| Formula | Symmetry | Case | Method | Result |
|---|---|---|---|---|
| Hg2MgS3 | P3m1 | - | PET-OMAD-S (machine-learned potential) | frequency of the lowest Γ-point optical mode (negative values denote imaginary frequencies) 17.38 cm-1 |
| CaCu2Cl4 | P-42m | - | GGA-PBEsol | frequency of the lowest Γ-point optical mode (negative values denote imaginary frequencies) 36.92 cm-1; average high-frequency dielectric constant 3.688; long-wavelength index of refraction (isotropic average) 1.920; linear birefringence (e-ray index minus o-ray index) -0.050 |
| ordered Zn0.25Cd0.75Te | P3m1 | - | PET-OMAD-S+D3(BJ) (machine-learned potential) | frequency of the lowest Γ-point optical mode (negative values denote imaginary frequencies) 22.58 cm-1 |
| InScY2N4 | Cmmm | +1.2% equibiaxial strain in (001) | r2SCAN meta-GGA | frequency of the lowest Γ-point optical mode (negative values denote imaginary frequencies) 61.73 cm-1 |